Q: What does r2SCAN+rVV10 with HSE06 band edges give for a P4₂/nmc ZrO₂(100)/Ima2 Ca₂Al₂O₅(010) heterostructure?
A: The valence offset (film less substrate) is -0.493 eV and the conduction offset (film less substrate) is -0.0890 eV.

Task: estimate the r2SCAN+D3(BJ) result for ordered SbSe₁.₅S₀.₅ (Cm).
Answer: hole mass (harmonic mean over directions) 0.369 m_e, highest zone-centre vibration of the computed cell 326.2 cm⁻¹ and energy of mixing from SbSe2 and SbS2 in the C2/m structure -6.824 meV/atom

Task: estimate the r2SCAN+rVV10 result for Bi₃AuBa₂ (Pmm2).
Answer: states at Fermi level with spin-orbit coupling 0.42 per eV per atom

Task: estimate the r2SCAN+DMFT at 600 K with a fixed double counting result for Fe₃VZr₂ (P6₃/mmc) (double counting: fixed, bands: r2scan, kelvin: 600).
Answer: magnetic ions' share of the states at the poorer edge of the gap by DMFT, taken as 0 if there is no gap or a wide band sets it 0.00 %

Q: What does r2SCAN+U give for Ga₄MnO₈ (C2/m) (calculated at 300 K)?
A: The lattice thermal conductivity is 18 W/(m K), the isotopically pure lattice thermal conductivity is 18 W/(m K), the lattice thermal conductivity in 100 nm grains is 9.9 W/(m K), the lattice thermal diffusivity is 6.4 mm²/s, the isochoric heat capacity is 2.76 MJ/(m³ K) and the heat capacity weighted anharmonic linewidth percent of frequency is 1.2.

Q: What does r2SCAN+rVV10 give for the R3m ZrCl₂(0001)/Pmn2₁ Te₂SO₇(110) interface?
A: The work of separation is 0.19 J/m², the shortest distance across is 3.01 Å and the interface dipole is -0.27 eV.

Q: What does DFT (r2SCAN) give for Na2HgPdF6 (P1)?
A: The energy above hull is 47 meV/atom, the cohesive energy is 3.27 eV/atom, the density is 5.35 g/cm³ and the formation energy with spin-orbit coupling is -2.070 eV/atom.

Task: estimate the DFT-PBEsol result for MgAl2O4 (Imma).
Answer: lowest optical phonon at the zone centre (negative if imaginary) 225.6 cm⁻¹, mean lattice thermal conductivity at 300 K 43.36 W/(m K) and mean lattice thermal conductivity at 300 K with a single isotope of each element 44.10 W/(m K)
In the lab, MgAl2O4 (spinel, Fd-3m) shows a thermal conductivity of 14.6 W/(m K) (300 K).